First-principles data

formula; space group; functional; result
monoclinic K₂ZnZrS₄; P2/m, monoclinic; PET-MAD-S 1.6 (machine-learned potential); unit-cell volume (Z = 1) 181.6 Å³
Bi4CoRh3Te4; R3; r2SCAN+rVV10; "unit-cell volume (hexagonal axes) 821.2 Å³; number of formula units Z 3; volume per atom 22.81 Å³"
monoclinic Na₂PdF₄; P2₁/c, monoclinic; vdW-DF-C09; "unit-cell volume 193.3 Å³; number of formula units Z 2; volume per atom 13.81 Å³"
monoclinic Sr₂MoAgO₆; C2/m, monoclinic; PBEsol; "unit-cell volume 264.7 Å³; number of atoms in the cell 20; volume per atom 13.23 Å³"
rhombohedral TlNO₃; R3m, rhombohedral; HSE12s; "unit-cell volume (hexagonal axes) 273.6 Å³; number of atoms in the cell 15"
trigonal Fe₂Co₃Ge; P-3m1, trigonal; HSEsol; "unit-cell volume 68.25 Å³; number of formula units Z 1; volume per atom 11.38 Å³"
tetragonal BaHgTe; P4/nmm, tetragonal; PBE; unit-cell volume (Z = 2) 234.3 Å³
rhombohedral CaYSeS; R3m, rhombohedral; PET-MAD-S 1.6 (machine-learned potential); unit-cell volume (hexagonal axes, Z = 3) 280.6 Å³
hexagonal TaWMo₂Se₈; P-6m2, hexagonal; PBE+D3(BJ); "unit-cell volume 241.9 Å³; number of formula units Z 1"
cubic LiYPdSi; F-43m, cubic; LDA; "unit-cell volume 252.9 Å³; number of atoms in the cell 16"
cubic Pu₆Tl₂C; Fm-3m, cubic; r2SCAN; "unit-cell volume 909.7 Å³; number of atoms in the cell 36"
cubic Ac₃O₄; I-43d, cubic; r2SCAN+rVV10; unit-cell volume (Z = 4) 475.7 Å³